First-principles data

1. rock salt CaTe (space group Fm-3m, cubic): vdW-DF2 heat of formation -1.76 eV per atom [observed: formation enthalpy = -263.6 kJ/mol (B1, 298.15 K)]
2. CuIn2GeO6 (space group P2_1/m, monoclinic): DFT (r2SCAN) heat of formation -1.60 eV per atom
3. C5P4 (space group R3c, rhombohedral): DFT (r2SCAN) (remark: doubtful: it includes the strain energy of another functional's geometry) heat of formation 1.12 eV per atom
4. ordered In0.2Ga0.8 (space group I4/mmm, tetragonal): DFT (r2SCAN) heat of formation 0.05 eV per atom
5. MnPSe3 (space group R-3): r²SCAN+D4 heat of formation -0.52 eV per atom
6. Cs2AuBi (space group Cmcm, orthorhombic): r²SCAN+D3(BJ) heat of formation -0.53 eV per atom
7. BeHg4Te5 (space group I-4, tetragonal): PBEsol+SOC (remark: doubtful: it includes the strain energy of another functional's geometry) heat of formation -0.18 eV per atom
8. HgF (space group I4/mmm, tetragonal): vdW-DF-cx heat of formation -1.20 eV per atom [observed: formation enthalpy = -485 kJ/mol for Hg2F2, or -1.26 eV/atom (298 K)]